Calculated properties

compound, space group, system, method, remark, result
monoclinic AuAgSiSe₃, P2₁/c, -, r2SCAN+rVV10, -, "lattice contribution to the thermal conductivity at 300 K, maximized over direction (Boltzmann equation, r2SCAN functional) 0.66 W/(m K)"
tetragonal Cd₂MgAs₂, P4₂/nmc, temperature: 300, r2SCAN+rVV10, -, "lattice contribution to the thermal conductivity at 300 K, maximized over direction (Boltzmann equation, r2SCAN functional) 1.13 W/(m K); κ_L (avg., isotopically pure, 300 K, r2SCAN-BTE) 1.13 W/(m K); four-phonon contribution to the total scattering rate of heat-carrying phonons at 300 K (BTE, r2SCAN) 15.5 %; cutoff MFP giving half of the total lattice thermal conductivity at 300 K by the BTE with the r2SCAN meta-GGA 40.9 nm; a-axis lattice thermal conductivity at 300 K (r2SCAN, phonon BTE) 1.12 W/(m K); r2SCAN lattice thermal conductivity κ_L in the b direction at 300 K from the phonon Boltzmann equation 1.12 W/(m K)"
wurtz-stannite CdAg₂GeS₄, -, -, r2SCAN meta-GGA, -, "lattice contribution to the thermal conductivity at 300 K, maximized over direction (Boltzmann equation, r2SCAN functional) 0.89 W/(m K)"
MnGeO4, Cmmm, temperature: 300, r2SCAN meta-GGA, without scattering by spins, "lattice contribution to the thermal conductivity at 300 K, maximized over direction (Boltzmann equation, r2SCAN functional) 65.64 W/(m K); κ_L (avg., isotopically pure, 300 K, r2SCAN-BTE) 47.19 W/(m K); a-axis lattice thermal conductivity at 300 K (r2SCAN, phonon BTE) 32.59 W/(m K); r2SCAN lattice thermal conductivity κ_L in the b direction at 300 K from the phonon Boltzmann equation 38.74 W/(m K); κ_L along c at 300 K (r2SCAN-BTE) 65.64 W/(m K)"
trigonal AlBe₂CuO₄, P3̄m1, temperature: 300, r2SCAN meta-GGA, -, "lattice contribution to the thermal conductivity at 300 K, maximized over direction (Boltzmann equation, r2SCAN functional) 104.34 W/(m K); κ_L (avg., isotopically pure, 300 K, r2SCAN-BTE) 90.74 W/(m K); four-phonon contribution to the total scattering rate of heat-carrying phonons at 300 K (BTE, r2SCAN) 5.0 %; cutoff MFP giving half of the total lattice thermal conductivity at 300 K by the BTE with the r2SCAN meta-GGA 56.6 nm; a-axis lattice thermal conductivity at 300 K (r2SCAN, phonon BTE) 104.34 W/(m K); r2SCAN lattice thermal conductivity κ_L in the b direction at 300 K from the phonon Boltzmann equation 104.34 W/(m K)"
monoclinic TaDyPb₂O₆, P2₁/c, temperature: 300, r2SCAN meta-GGA, -, "lattice contribution to the thermal conductivity at 300 K, maximized over direction (Boltzmann equation, r2SCAN functional) 1.20 W/(m K); κ_L (avg., isotopically pure, 300 K, r2SCAN-BTE) 1.06 W/(m K); four-phonon contribution to the total scattering rate of heat-carrying phonons at 300 K (BTE, r2SCAN) 21.1 %; cutoff MFP giving half of the total lattice thermal conductivity at 300 K by the BTE with the r2SCAN meta-GGA 8.2 nm; a-axis lattice thermal conductivity at 300 K (r2SCAN, phonon BTE) 1.16 W/(m K); r2SCAN lattice thermal conductivity κ_L in the b direction at 300 K from the phonon Boltzmann equation 0.91 W/(m K)"